[r²SCAN, quasi-harmonic to first order, at constant pressure] hexagonal Ti2AlB2 (P-6m2): heat capacity at constant pressure at 300 K (r2SCAN) = 90.0 J/(mol K)
[PBEsol, harmonic] tetragonal Hf2MoGe2 (P4/mbm), element: Ge: ratio of upper to lower edge frequency of the lowest phonon band gap (PBEsol, 1 if no gap) = 1.03, ZPE (PBEsol) = 32.1 meV per atom, vibrational contribution to the entropy at T = 298 K from DFT-PBEsol = 163.5 J/(mol K), Ge-projected mean phonon frequency from PBEsol = 218 cm^-1, mean force constant of Ge (PBEsol) = 217 N/m, Ge RMS thermal displacement per Cartesian direction at 0 K from PBEsol = 0.0349 Å
[PET-OMAD-S (machine-learned potential)] CaCd3O4 (Pm-3m): average linear CTE at 300 K = 12.34 ×10⁻⁶ K⁻¹, mean Gruneisen parameter ⟨γ⟩ (300 K) = 1.715, Cp(300 K) = 179.84 J/(mol K), S_298.15 = 214.56 J/(mol K)
[PET-OMAD, quasi-harmonic to first order, at constant pressure (on a structure that the potential relaxed and DFT didn't)] trigonal Nb2C (P-3m1): constant-pressure heat capacity at 300 K from a machine-learning potential = 59.7 J/(mol K); vs experiment: NbC0.50 (alloy): heat capacity 7.33 cal/(mol K) (300 K)